First-principles data

| Compound | Symmetry | Method | Result | observed |
|---|---|---|---|---|
| La₂Ni₁₆Ga | R3m, No. 160 | r2SCAN | energy above the convex hull 36 meV/atom; cohesive energy (E_coh) 4.65 eV atom⁻¹; density of states at the Fermi level 1.03 per eV per atom; Sommerfeld constant without mass enhancement 46.0 mJ/(mol K²); mass density 8.73 g/cm3 | - |
| Sc₈SbTe₃ | Pm, No. 6 | r2SCAN | energy above the convex hull 0.0 meV/atom; cohesive energy (E_coh) 4.39 eV atom⁻¹; density of states at the Fermi level 0.68 per eV per atom; Sommerfeld constant without mass enhancement 19.2 mJ/(mol K²); mass density 5.02 g/cm3; ΔEf with SOC -0.916 eV atom⁻¹ | - |
| TiFe4Ga | F-43m | r2SCAN | energy above the convex hull 76 meV/atom; cohesive energy (E_coh) 4.49 eV atom⁻¹; density of states at the Fermi level 0.45 per eV per atom; Sommerfeld constant without mass enhancement 6.30 mJ/(mol K²); mass density 7.39 g/cm3 | - |
| CaRhGa | P4/nmm, No. 129 | r2SCAN | energy above the convex hull 0.0 meV/atom; cohesive energy (E_coh) 4.22 eV atom⁻¹; density of states at the Fermi level 0.25 per eV per atom; Sommerfeld constant without mass enhancement 1.74 mJ/(mol K²); mass density 5.60 g/cm3 | - |
| WFeNi2 | I4/mmm | r2SCAN | energy above the convex hull 156 meV/atom; cohesive energy (E_coh) 5.42 eV atom⁻¹; density of states at the Fermi level 0.67 per eV per atom; Sommerfeld constant without mass enhancement 6.28 mJ/(mol K²); mass density 12.41 g/cm3; ΔEf with SOC 0.072 eV atom⁻¹ | - |
| Ti₄Pd₁₅Au | P4/mmm, No. 123 | r2SCAN | energy above the convex hull 0.0 meV/atom; cohesive energy (E_coh) 4.75 eV atom⁻¹; density of states at the Fermi level 0.28 per eV per atom; Sommerfeld constant without mass enhancement 13.2 mJ/(mol K²); mass density 11.03 g/cm3; ΔEf with SOC -0.566 eV atom⁻¹ | - |
| Ta2TeSe2 | P21/m | r2SCAN | energy above the convex hull 13 meV/atom; cohesive energy (E_coh) 5.36 eV atom⁻¹; density of states at the Fermi level 0.39 per eV per atom; Sommerfeld constant without mass enhancement 4.55 mJ/(mol K²); mass density 9.79 g/cm3; ΔEf with SOC -0.711 eV atom⁻¹ | - |
| Mo₂GaC | C2/m, No. 12 | r2SCAN | energy above the convex hull 88 meV/atom; cohesive energy (E_coh) 5.51 eV atom⁻¹; density of states at the Fermi level 0.52 per eV per atom; Sommerfeld constant without mass enhancement 4.88 mJ/(mol K²); mass density 8.54 g/cm3 | Mo2GaC (P63/mmc): density 8.79 g/cm³ (theoretical density from lattice parameters) |
| Ni₁₄IrGa | Amm2, No. 38 | r2SCAN | energy above the convex hull 38 meV/atom; cohesive energy (E_coh) 4.73 eV atom⁻¹; density of states at the Fermi level 1.14 per eV per atom; Sommerfeld constant without mass enhancement 43.0 mJ/(mol K²); mass density 10.22 g/cm3; ΔEf with SOC -0.034 eV atom⁻¹ | - |
| Ni₃Zn₂Al₈ | Cmmm, No. 65 | r2SCAN | energy above the convex hull 60 meV/atom; cohesive energy (E_coh) 3.83 eV atom⁻¹; density of states at the Fermi level 0.29 per eV per atom; Sommerfeld constant without mass enhancement 9.0 mJ/(mol K²); mass density 4.49 g/cm3 | - |
| MgSi | P1̄, No. 2 | r2SCAN | energy above the convex hull 148 meV/atom; cohesive energy (E_coh) 3.19 eV atom⁻¹; density of states at the Fermi level 0.24 per eV per atom; Sommerfeld constant without mass enhancement 1.14 mJ/(mol K²); mass density 2.32 g/cm3 | - |
| NdCoIn5 | P4/mmm | r2SCAN | energy above the convex hull 4 meV/atom; density of states at the Fermi level 0.32 per eV per atom; Sommerfeld constant without mass enhancement 5.32 mJ/(mol K²); mass density 8.13 g/cm3; total moment (4f moments not included) 0.00 μB per formula unit | - |
| ErNiGe₂ | Immm, No. 71 | r2SCAN | energy above the convex hull 0.0 meV/atom; density of states at the Fermi level 0.35 per eV per atom; Sommerfeld constant without mass enhancement 3.28 mJ/(mol K²); mass density 9.01 g/cm3 | - |
| LaMn₂Si₂ | I4/mmm, No. 139 | r2SCAN | energy above the convex hull 0.0 meV/atom; cohesive energy (E_coh) 4.58 eV atom⁻¹; density of states at the Fermi level 0.58 per eV per atom; Sommerfeld constant without mass enhancement 6.85 mJ/(mol K²); mass density 5.48 g/cm3 | - |
| RaCoAm₂S₅ | I4/mcm, No. 140 | r2SCAN | energy above the convex hull 14 meV/atom; cohesive energy (E_coh) 4.58 eV atom⁻¹; density of states at the Fermi level 0.71 per eV per atom; Sommerfeld constant without mass enhancement 15.03 mJ/(mol K²); mass density 7.46 g/cm3; ΔEf with SOC -1.773 eV atom⁻¹ | - |
| Pt₁₂ZnIn₃ | P4/mmm, No. 123 | r2SCAN | energy above the convex hull 4 meV/atom; cohesive energy (E_coh) 5.21 eV atom⁻¹; density of states at the Fermi level 0.82 per eV per atom; Sommerfeld constant without mass enhancement 30.7 mJ/(mol K²); mass density 18.04 g/cm3; ΔEf with SOC -0.378 eV atom⁻¹ | - |
| CrMnFe₂ | Immm, No. 71 | r2SCAN | energy above the convex hull 52 meV/atom; cohesive energy (E_coh) 3.96 eV atom⁻¹; density of states at the Fermi level 0.39 per eV per atom; Sommerfeld constant without mass enhancement 3.64 mJ/(mol K²); mass density 7.31 g/cm3 | - |
| Mn₃Ti₃Se₈ | R3̄m, No. 166 | r2SCAN | energy above the convex hull 54 meV/atom; cohesive energy (E_coh) 4.26 eV atom⁻¹; density of states at the Fermi level 0.35 per eV per atom; Sommerfeld constant without mass enhancement 11.5 mJ/(mol K²); mass density 4.93 g/cm3 | - |
| Mg2Pd3Al | Cmmm | r2SCAN | energy above the convex hull 0.0 meV/atom; cohesive energy (E_coh) 4.02 eV atom⁻¹; density of states at the Fermi level 0.38 per eV per atom; Sommerfeld constant without mass enhancement 5.28 mJ/(mol K²); mass density 7.19 g/cm3 | - |
| ordered Sc₃.₅In₁.₅N | Cmmm, No. 65 | r2SCAN | energy above the convex hull 34 meV/atom; cohesive energy (E_coh) 4.86 eV atom⁻¹; density of states at the Fermi level 0.47 per eV per atom; Sommerfeld constant without mass enhancement 6.66 mJ/(mol K²); mass density 5.11 g/cm3 | - |
| La₃C₃Cl₂ | P2₁/c, No. 14 | r2SCAN | energy above the convex hull 0.0 meV/atom; cohesive energy (E_coh) 5.95 eV atom⁻¹; density of states at the Fermi level 0.32 per eV per atom; Sommerfeld constant without mass enhancement 6.00 mJ/(mol K²); mass density 5.10 g/cm3 | - |
| Eu(SO₄)Cl | P2₁/c, No. 14 | r2SCAN | energy above the convex hull 0.0 meV/atom; cohesive energy (E_coh) 4.69 eV atom⁻¹; density of states at the Fermi level 0.43 per eV per atom; Sommerfeld constant without mass enhancement 7.07 mJ/(mol K²); mass density 4.46 g/cm3 | - |
| Ni₂Au₂In | Imma, No. 74 | r2SCAN | energy above the convex hull 61 meV/atom; cohesive energy (E_coh) 3.76 eV atom⁻¹; density of states at the Fermi level 0.48 per eV per atom; Sommerfeld constant without mass enhancement 5.60 mJ/(mol K²); mass density 13.25 g/cm3; ΔEf with SOC -0.065 eV atom⁻¹ | - |
| Y₃Cu₂Zn₉ | Immm, No. 71 | r2SCAN | energy above the convex hull 29 meV/atom; cohesive energy (E_coh) 2.74 eV atom⁻¹; density of states at the Fermi level 0.49 per eV per atom; Sommerfeld constant without mass enhancement 16.0 mJ/(mol K²); mass density 6.84 g/cm3 | - |
| Sc₃Mg₂Pd | Cmmm, No. 65 | r2SCAN | energy above the convex hull 37 meV/atom; cohesive energy (E_coh) 3.59 eV atom⁻¹; density of states at the Fermi level 0.68 per eV per atom; Sommerfeld constant without mass enhancement 9.66 mJ/(mol K²); mass density 3.75 g/cm3 | - |
| Tl3Mn2ScTe6 | C2/m | r2SCAN+rVV10 | energy above the convex hull 22 meV/atom; cohesive energy (E_coh) 3.40 eV atom⁻¹; density of states at the Fermi level 0.39 per eV per atom; Sommerfeld constant without mass enhancement 11.0 mJ/(mol K²); mass density 7.25 g/cm3; ΔEf with SOC -0.601 eV atom⁻¹ | - |
| Sc4RhIr | C2/c | r2SCAN | energy above the convex hull 78 meV/atom; cohesive energy (E_coh) 5.53 eV atom⁻¹; density of states at the Fermi level 0.87 per eV per atom; Sommerfeld constant without mass enhancement 12.24 mJ/(mol K²); mass density 6.40 g/cm3; ΔEf with SOC -0.747 eV atom⁻¹ | - |
| MnRh₂Al₃ | P4/mmm, No. 123 | r2SCAN | energy above the convex hull 24 meV/atom; cohesive energy (E_coh) 5.01 eV atom⁻¹; density of states at the Fermi level 0.24 per eV per atom; Sommerfeld constant without mass enhancement 3.42 mJ/(mol K²); mass density 7.08 g/cm3 | - |
| SrCa₇Mn₆Ti₂O₂₃ | P1, No. 1 | r2SCAN+U | energy above the convex hull 41 meV/atom; density of states at the Fermi level 0.07 per eV per atom; Sommerfeld constant without mass enhancement 6.6 mJ/(mol K²); mass density 4.45 g/cm3 | - |
| Ba₂BiMnSe₅ | Cmc2₁, No. 36 | r2SCAN+rVV10 | energy above the convex hull 39 meV/atom; cohesive energy (E_coh) 4.06 eV atom⁻¹; density of states at the Fermi level 0.37 per eV per atom; Sommerfeld constant without mass enhancement 7.92 mJ/(mol K²); mass density 5.83 g/cm3; ΔEf with SOC -1.367 eV atom⁻¹ | - |
| Sc₂MgAu₃ | P4/mmm, No. 123 | r2SCAN | energy above the convex hull 24 meV/atom; cohesive energy (E_coh) 4.12 eV atom⁻¹; density of states at the Fermi level 0.59 per eV per atom; Sommerfeld constant without mass enhancement 8.34 mJ/(mol K²); mass density 10.36 g/cm3; ΔEf with SOC -0.809 eV atom⁻¹ | - |
| CeIrSiH | P4/nmm, No. 129 | r2SCAN | energy above the convex hull 0.0 meV/atom; cohesive energy (E_coh) 5.49 eV atom⁻¹; density of states at the Fermi level 0.70 per eV per atom; Sommerfeld constant without mass enhancement 6.56 mJ/(mol K²); mass density 9.40 g/cm3; ΔEf with SOC -0.960 eV atom⁻¹ | - |